DFT results

| compound | space group | functional | result |
|---|---|---|---|
| orthorhombic Pt2InGa | Pmmn | r²SCAN | unit cell volume 147.0 Å³; number of formula units Z 2 |
| tetragonal YCu4Al2 | I4/mmm | r²SCAN | unit cell volume (14 atoms) 206.2 Å³; volume per atom 14.73 Å³ |
| orthorhombic Ca2ZnF6 | Immm | PBE+D3(BJ) | unit cell volume 229.0 Å³; number of atoms in the cell 18 |
| OsC2O2I3 | P1 | r2SCAN+D3 | unit cell volume 451.4 Å³; number of atoms in the cell 16 |
| monoclinic ordered Mg0.25Zn0.5Cd0.25Te | Pm | r²SCAN | unit cell volume (8 atoms) 251.4 Å³; volume per atom 31.42 Å³ |
| orthorhombic ZnY2GeN4 | Fmm2 | PET-MAD-S 1.6 (machine-learned potential) | unit cell volume (Z = 4) 468.9 Å³ |
| ε-Cu3Sn | Cmcm | r²SCAN | unit cell volume (80 atoms) 1122 Å³ |
| Cd4SeTe3 | Cm | SevenNet-0 (machine-learned potential) | unit cell volume 556.1 Å³; number of formula units Z 2 |
| rhombohedral KSn4P3O12 | R3c | LAK | unit cell volume (hexagonal axes) 2076 Å³; number of atoms in the cell 120 |
| cubic GeV2O4 | Fd-3m | r2SCAN+U | unit cell volume (56 atoms) 598.6 Å³; volume per atom 10.69 Å³ |
| monoclinic RbAsSeS | Cm | rev-vdW-DF2 | unit cell volume (8 atoms) 244.0 Å³ |
| trigonal ordered Sn0.125Si0.875 | P3m1 | GFN1-xTB (tight binding) | unit cell volume 184.4 Å³; number of atoms in the cell 8; volume per atom 23.05 Å³ |
| cubic LaPd6ThS8 | Pm-3 | GGA-PBEsol | unit cell volume 296.8 Å³; number of atoms in the cell 16 |
| orthorhombic KTl4I5 | Immm | r2SCAN+rVV10 | unit cell volume 844.8 Å³; number of atoms in the cell 20 |
| trigonal InGa2BP4 | P3m1 | r²SCAN | unit cell volume (8 atoms) 154.9 Å³; volume per atom 19.37 Å³ |
| monoclinic AlB3N2AsP | Cm | PET-OMat-S (machine-learned potential) | unit cell volume (Z = 2) 251.9 Å³ |
| monoclinic Hg2AlPSe2 | Cc | HSE | unit cell volume (24 atoms) 618.5 Å³ |
| La4Al2O | I4/mmm | GGA-PBEsol | unit cell volume 383.0 Å³; number of formula units Z 2 |
| MgIn2SnAs4 | P1 | HSE | unit cell volume (16 atoms) 447.7 Å³; volume per atom 27.98 Å³ |
| Be2SiS4 | I-4 | r2SCAN+rVV10 | unit cell volume 234.2 Å³; number of formula units Z 2 |
| orthorhombic RbAu3Ga2 | Pnma | r²SCAN | unit cell volume 533.0 Å³; number of atoms in the cell 24; volume per atom 22.21 Å³ |
| tetragonal Hf2Ta2CN3 | P4mm | revTPSS | unit cell volume (Z = 1) 89.42 Å³; volume per atom 11.18 Å³ |
| triclinic Bi2IrSe5 | P-1 | r2SCAN+rVV10 | unit cell volume 1702 Å³; number of formula units Z 8; volume per atom 26.59 Å³ |
| monoclinic Pt3TeS5 | Cm | r2SCAN+D3(BJ) | unit cell volume 356.9 Å³; number of atoms in the cell 18; volume per atom 19.83 Å³ |